First-principles data

Calculations on CoNiPd2 (space group P-1) with r2SCAN yield a DOS at E$_{F}$ of 0.82 per eV per atom.

Calculations on CeIr2Si2 (space group I4/mmm) with r2SCAN yield a DOS at E$_{F}$ of 0.57 per eV per atom.

Calculations on CrV (space group Imma) with r2SCAN yield a DOS at E$_{F}$ of 0.91 per eV per atom.

Calculations on Rh$_{4}$ZrSi$_{2}$ (space group Pnma) with r2SCAN yield a DOS at E$_{F}$ of 0.45 per eV per atom.

With r2SCAN+rVV10, we obtain for Sr2CaSnO (space group P4/mmm) a DOS at E$_{F}$ of 0.007 per eV per atom.

With r2SCAN, we obtain for ThNi2H2 (space group P6/mmm) a DOS at E$_{F}$ of 0.47 per eV per atom.

Calculations on ZnRh$_{4}$Ti$_{3}$ (space group P4/mmm) with r2SCAN yield a DOS at E$_{F}$ of 0.84 per eV per atom.

With r2SCAN, we obtain for NpScLi$_{2}$S$_{4}$ (space group P2/m) a DOS at E$_{F}$ of 0.026 per eV per atom.

With r2SCAN, we obtain for RuMgLa$_{2}$C (space group P4/mmm) a DOS at E$_{F}$ of 0.52 per eV per atom.

Calculations on Au$_{2}$IrLa$_{3}$ (space group C2/m) with r2SCAN yield a DOS at E$_{F}$ of 0.54 per eV per atom.

Calculations on Sc$_{2}$H (space group Pna2$_{1}$) with r2SCAN yield a DOS at E$_{F}$ of 0.61 per eV per atom.

Calculations on In$_{8}$ZnSr$_{2}$ (space group P4/mmm) with r2SCAN yield a DOS at E$_{F}$ of 0.45 per eV per atom.